Formula  Symmetry  System  Theory  Direction-averaged surface stress (tensile positive) [N/m]
B19 TiPd  Pmma  (100) slab, TiPd-terminated, with TiPd beneath  r²SCAN  1.3